First-principles data

r2SCAN meta-GGA gives Mo3Co2Si3 in Cmcm a net moment per formula unit of 1.45 μB.
r2SCAN meta-GGA gives Be2(PO4)F in C2/c a total spin moment per formula unit of 0.00 μB.
r2SCAN+D4 gives VOICl6 in P-1 a magnetic moment per formula unit of 0.00 μB.
r2SCAN meta-GGA predicts that Cs4AuInSn3 in Cc has a net magnetic moment of 0.00 μB per formula unit.
RPBE gives Mn2NiAgSb2 in R3m (remark: another spin order may be lower) a magnetic moment of 8.88 μB/formula unit.
revPBE gives Ni3S4 in Fd-3m a total spin moment of 0.00 μB/formula unit.
DSH predicts that C4H12Br4FeP in F-43m (remark: other calculations of this phase find no net moment) has a net moment of 5.00 μB/formula unit.
r2SCANh predicts that CuAu-ordered GaAlAs2 in P-4m2 has a total spin moment of 0.00 μB per formula unit.
r2SCAN meta-GGA predicts that MnCoAs in Pnma has a magnetic moment of 3.08 μB per formula unit.
SCAN+rVV10 gives ZrTiMoO6 in P1 (remark: another spin order may be lower) a total magnetic moment of 2.00 μB per formula unit.
DFT (PBE) predicts that CsSb(PO4)2 in P-3 has a magnetic moment of 0.00 μB per formula unit.
r2SCAN meta-GGA gives potassium orthovanadate in P-1 a total magnetic moment of 0.00 μB per formula unit.
r2SCAN+rVV10 predicts that La12CoNi9Ir2Al12 in P31m (remark: the magnetic order is undecided) has a magnetic moment per formula unit of 0.00 μB.
DFT (PBE) predicts that rubidium hexafluorotantalate in Fm-3m has a magnetic moment of 0.00 μB/formula unit.
r2SCAN meta-GGA predicts that Ta4Nb5V in P4/mmm has a magnetic moment of 0.00 μB per formula unit.
PBEsol+SOC predicts that MnSeTe in P3m1 has a net moment of 3.1 μB/formula unit.
DFT (PBE) gives Rb4Au7Sn2 in R-3m a magnetic moment per formula unit of 0.00 μB.
r2SCAN meta-GGA predicts that FeRu2Ir9 in P4/mmm has a magnetic moment per formula unit of 0.00 μB.
r2SCAN+rVV10 gives BAsO3Se in P21 a magnetic moment of 0.00 μB per formula unit.
PBEsol+U+SOC gives SmFeGe in P4/nmm (remark: another spin order may be lower) a total spin moment per formula unit of 5.55 μB.
r2SCAN+rVV10 predicts that YGe3 in Cmcm has a magnetic moment per formula unit of 0.00 μB.
DFT (PBE) gives YNb2Mo2N5 in R-3m a total magnetic moment of 0.00 μB/formula unit.
r2SCAN meta-GGA gives LiMgIn2S4 in Imma a total magnetic moment per formula unit of 0.00 Bohr magnetons.
r2SCAN meta-GGA predicts that Cu3HfTa3O11 in C2/c has a total magnetic moment per formula unit of 0.00 μB.